According to DFT (LDA), 3R-molybdenum(IV) selenide in R3m has a unit cell volume (hexagonal axes) of 176.9 Å³ and a number of formula units Z of 3.
At the optPBE-vdW level, Ti4S2Se5Te in P3m1 shows a unit cell volume of 274.6 Å³ and a number of atoms in the cell of 12.
According to PET-OMat-S (machine-learned potential), HfTiSi2 in P21/m has a unit cell volume of 129.0 Å³ and a number of formula units Z of 2.
At the DFT-PBEsol level, MgZnSn2As4 in Aem2 shows a unit cell volume of 844.7 Å³, a number of formula units Z of 4 and a volume per atom of 26.40 Å³.
According to AM05, Li2NbBiO6 in R3 has a unit cell volume (hexagonal axes) of 364.8 Å³ and a number of atoms in the cell of 30.
According to MACE-MPA-0 (machine-learned potential), Hf2V2SiGe in Cmcm has a unit cell volume of 390.8 Å³, a number of atoms in the cell of 24 and a volume per atom of 16.28 Å³.
According to DFT (r2SCAN), CuIn3P2S2 in P-4m2 has a unit cell volume (8 atoms) of 187.7 Å³.
According to hybrid DFT (HSE06), cadmium diarsenide in I4122 has a unit cell volume (Z = 4) of 306.0 Å³.
According to PET-OMat-S (machine-learned potential), WPt4Cu3 in I4/mmm has a unit cell volume of 229.1 Å³, a number of atoms in the cell of 16 and a volume per atom of 14.32 Å³.
At the r²SCAN+rVV10 level, wurtzite zinc monoselenide shows a unit cell volume of 89.80 Å³ and a number of atoms in the cell of 4.
At the DFT (LDA) level, BaIn6Al2 in P4/mmm shows a unit cell volume of 225.2 Å³ and a number of atoms in the cell of 9.
According to DFT (r2SCAN), ScGaSiO5 in Cc has a unit cell volume of 716.8 Å³ and a number of formula units Z of 8.
At the rev-vdW-DF2 level, Pb4C3Ge in P3m1 shows a unit cell volume of 174.9 Å³ and a number of formula units Z of 1.
At the PET-OMAD-S+D3(BJ) (machine-learned potential) level, SbAsS3 in Pmn21 shows a unit cell volume (Z = 4) of 411.7 Å³.
According to r²SCAN+SOC, LiNbRhIn in F-43m has a unit cell volume (16 atoms) of 251.4 Å³.
According to DFT (r2SCAN), LaAgPb in P63mc has a unit cell volume (Z = 2) of 165.7 Å³.
At the DFT (r2SCAN) level, MgNi2Sn in Fm-3m shows a unit cell volume of 228.1 Å³ and a number of atoms in the cell of 16.
At the PBE+D3 level, Hg2SeTe in R3m shows a unit cell volume (hexagonal axes, 12 atoms) of 387.4 Å³.
At the N12 level, Ba2AlGa3Te8 in P-42m shows a unit cell volume of 484.0 Å³ and a number of atoms in the cell of 14.
At the r²SCAN+rVV10 level, TaWS3Se in C2/m shows a unit cell volume of 469.1 Å³ and a number of formula units Z of 4.
According to DFT (r2SCAN), CaZn2Ti2O7 in Imm2 has a unit cell volume of 282.5 Å³ and a number of atoms in the cell of 24.
At the r²SCAN+D3(BJ)-ATM level, RuCuGaAl in F-43m shows a unit cell volume (16 atoms) of 209.4 Å³.
At the rVV10 level, CrPO5 in P4/n shows a unit cell volume (14 atoms) of 159.8 Å³.
At the DFT-PBEsol level, Ca4Si2Se7S in Pm shows a unit cell volume of 344.5 Å³ and a number of formula units Z of 1.